We ran HSE06 on Cd₃HgS₄ (Cmmm, orthorhombic) and found that its unit cell volume (16 atoms) is 330.4 Å³ and its volume per atom is 20.65 Å³.

We ran r2SCAN on Tb3RhGe3 (C2/m) and found that its unit cell volume (Z = 4) is 596.4 Å³.

When MgGeO3 (R3) is calculated with PET-OMAD-S+D3(BJ) (machine-learned potential), the unit cell volume (hexagonal axes) is 567.0 Å³ and the number of formula units Z is 12.

We ran HSE06 on silica (Pna2₁, orthorhombic) (remark: doubtful: two programs disagree under PBEsol) and found that its unit cell volume (Z = 4) is 183.7 Å³.

When SrMnF4 (Cmc21) is calculated with r2SCAN+U, the unit cell volume (Z = 4) is 352.3 Å³.

We ran HSE06 on CrCuTe₄ (P2/m, monoclinic) and found that its unit cell volume (Z = 1) is 162.1 Å³.

When TlCaFe₂Br₈ (P1, triclinic) is calculated with r2SCAN+U+rVV10, the unit cell volume is 386.5 Å³ and the number of atoms in the cell is 12.

We ran r2SCAN on Y₂CF₂ (P6₃mc, hexagonal) and found that its unit cell volume is 442.8 Å³ and its number of formula units Z is 6.

When CsRbScF₅ (Pmmm, orthorhombic) is calculated with r2SCAN, the unit cell volume is 172.9 Å³ and the number of atoms in the cell is 8.

We ran PBEsol on Li₂BeSiTe₄ (C2, monoclinic) and found that its unit cell volume is 430.1 Å³ and its number of formula units Z is 2.

When Si₂GeO₆ (C2, monoclinic) is calculated with SevenNet-0 (machine-learned potential), the unit cell volume is 246.6 Å³ and the number of atoms in the cell is 18.

When Sc₆SbSe₄ (Cmcm, orthorhombic) is calculated with r2SCAN, the unit cell volume is 942.0 Å³, the number of atoms in the cell is 44 and the volume per atom is 21.41 Å³.

When WBiI (P6̄m2, hexagonal) is calculated with rev-vdW-DF2, the unit cell volume is 152.8 Å³, the number of formula units Z is 2 and the volume per atom is 25.47 Å³.

We ran PET-MAD-S 1.6 (machine-learned potential) on ZnInAlS₄ (R3m, rhombohedral) and found that its unit cell volume (hexagonal axes, Z = 3) is 429.1 Å³.

We ran r2SCAN+rVV10 on LaBO2F2 (C2) and found that its unit cell volume (24 atoms) is 295.2 Å³ and its volume per atom is 12.30 Å³.

We ran LDA on cadmium gallium telluride (P4̄2m, tetragonal) and found that its unit cell volume is 215.9 Å³ and its number of formula units Z is 1.

We ran PBEsol on Cd₃ZnTe₄ (P4̄m2, tetragonal) and found that its unit cell volume is 260.6 Å³ and its number of formula units Z is 1.

When B2 lithium auride is calculated with PET-MAD-S 1.6 (machine-learned potential), the unit cell volume is 29.99 Å³, the number of formula units Z is 1 and the volume per atom is 15.00 Å³.

When CsCl-type LuHg (Pm3̄m, cubic) is calculated with RPBE, the unit cell volume (2 atoms) is 50.79 Å³.

When CsIH₆ (R3̄m, rhombohedral) is calculated with LDA, the unit cell volume (hexagonal axes) is 398.3 Å³ and the number of atoms in the cell is 24.

We ran PET-OMAD-S+D3(BJ) (machine-learned potential) on InGa3NAs3 (Pmm2) and found that its unit cell volume is 160.2 Å³ and its number of atoms in the cell is 8.

We ran r2SCAN on Y₄ZrP₅ (I4/mmm, tetragonal) and found that its unit cell volume is 437.6 Å³ and its number of formula units Z is 2.

When niobium monosulfide (Pm3̄m, cubic) is calculated with PBEsol, the unit cell volume (Z = 3) is 108.7 Å³.

We ran PBE+U on SrMn₃Fe₄O₁₂ (Immm, orthorhombic) and found that its unit cell volume is 429.6 Å³ and its number of formula units Z is 2.

When CuZrTiO₅ (P2₁2₁2₁, orthorhombic) is calculated with r2SCAN, the unit cell volume (Z = 4) is 354.6 Å³.

When CsRb₃K₂Tl₂Te₄ (Pm, monoclinic) is calculated with HSE06, the unit cell volume is 576.5 Å³, the number of formula units Z is 1 and the volume per atom is 48.04 Å³.

We ran r2SCAN on L12 ZrIr₃ (Pm3̄m, cubic) and found that its unit cell volume (Z = 1) is 61.88 Å³ and its volume per atom is 15.47 Å³.

We ran GFN1-xTB (tight binding) on SiSn (Imm2, orthorhombic) and found that its unit cell volume is 544.7 Å³ and its number of formula units Z is 10.

When skutterudite EuOs₄Sb₁₂ is calculated with r2SCAN0, the unit cell volume is 800.7 Å³, the number of formula units Z is 2 and the volume per atom is 23.55 Å³.

We ran r2SCAN+rVV10 on CaPd₃As₂ (P6/mmm, hexagonal) and found that its unit cell volume (6 atoms) is 110.3 Å³ and its volume per atom is 18.38 Å³.

When rock-salt YS (Fm-3m) is calculated with LAK, the unit cell volume (8 atoms) is 174.5 Å³.

We ran r2SCAN on W4Cu (I4/mmm) and found that its unit cell volume is 151.3 Å³ and its number of atoms in the cell is 10.